Simulation summary

compound & symmetry & theory & result \\
\hline
WHf7Cr8F48 & I4/mmm & r²SCAN+U & cell volume (Z = 2) 2207 Å³ \\
In6Pd & P4/mmm & SevenNet-l3i5 (machine-learned potential) & cell volume 177.8 Å³; number of atoms in the cell 7 \\
Cu2Ce8PbO20 & I41/a & r2SCAN & cell volume 1629 Å³; number of atoms in the cell 124; volume per atom 13.14 Å³ \\
FePTe3 & C2/m & vdW-DF-C09 & cell volume 486.0 Å³; number of formula units Z 4 \\
Ta3NbRh4In2 & Amm2 & HSE06 & cell volume 336.4 Å³; number of atoms in the cell 20; volume per atom 16.82 Å³ \\
AlRuNb4C2 & P-3m1 & PET-OMAD-S (machine-learned potential) & cell volume (16 atoms) 222.8 Å³ \\
MoCu3Cl6 & P31m & r²SCAN+rVV10 & cell volume (Z = 2) 419.8 Å³ \\
TaSTe & F-43m & PBEsol & cell volume 1138 Å³; number of formula units Z 16 \\
Ti4Mg & Immm & r2SCAN & cell volume (10 atoms) 184.4 Å³; volume per atom 18.44 Å³ \\
NiGeO3 & R32 & SevenNet-l3i5 (machine-learned potential) & cell volume (hexagonal axes) 296.1 Å³; number of formula units Z 6 \\
HgPdCs2Br6 & I4/mmm & PET-MAD-S 1.6 (machine-learned potential) & cell volume 692.8 Å³; number of atoms in the cell 20; volume per atom 34.64 Å³ \\
CuLuO3 & Pnma & r²SCAN+U+rVV10 & cell volume (20 atoms) 207.2 Å³ \\
FeMnB4 & Pmc21 & r2SCAN & cell volume 87.00 Å³; number of formula units Z 2 \\
FeCaSrRaO6 & F-43m & r2SCAN & cell volume (Z = 4) 551.8 Å³; volume per atom 13.79 Å³ \\
GeZrO3 & Amm2 & SevenNet-l3i5 (machine-learned potential) & cell volume (10 atoms) 148.5 Å³ \\
ReSSe & P-6m2 & PBE+D3(BJ) & cell volume 106.9 Å³; number of atoms in the cell 6; volume per atom 17.81 Å³ \\
Ga4Al3P3As4 & Imm2 & PBEsol & cell volume (28 atoms) 606.9 Å³ \\
RhBaAs2 & Fmm2 & r2SCAN & cell volume 777.9 Å³; number of formula units Z 8 \\
ordered CdSe0.5Te0.5 & R3m & optB88-vdW & cell volume (hexagonal axes) 398.5 Å³; number of atoms in the cell 12 \\
In2AuCu2 & P3m1 & PET-OMat-S (machine-learned potential) & cell volume 92.75 Å³; number of formula units Z 1 \\
Al3P2As & P3m1 & PBE & cell volume 130.7 Å³; number of atoms in the cell 6 \\
B2 IrZr & - & AM05 & cell volume 34.76 Å³; number of atoms in the cell 2; volume per atom 17.38 Å³ \\
Sn2SeTe & Pmm2 & PET-OMat-S (machine-learned potential) & cell volume 124.1 Å³; number of formula units Z 1 \\
PdCoAs & P4/nmm & PET-OMat-S (machine-learned potential) & cell volume (6 atoms) 84.33 Å³ \\
Ca5VO6 & C2/m & HSE06 & cell volume 313.4 Å³; number of formula units Z 2; volume per atom 13.06 Å³ \\
Sb3Al2AsN2P2 & Cm & vdW-DF-cx & cell volume 424.5 Å³; number of formula units Z 2 \\
Ho3TlN & Pm-3m & r2SCAN & cell volume 107.6 Å³; number of atoms in the cell 5 \\
YWB4 & Pbam & HSE06 & cell volume 252.0 Å³; number of atoms in the cell 24 \\
PtMnSe4 & P-1 & rVV10 & cell volume 130.2 Å³; number of formula units Z 1; volume per atom 21.70 Å³ \\
Nb5TaTiN7 & Cm & PBEsol & cell volume 289.5 Å³; number of atoms in the cell 28; volume per atom 10.34 Å³ \\
LiYAlSi2 & Imm2 & PBE & cell volume (Z = 2) 191.6 Å³; volume per atom 19.16 Å³ \\
SnCd4Ge3As8 & I-4m2 & PBEsol & cell volume 829.6 Å³; number of formula units Z 2 \\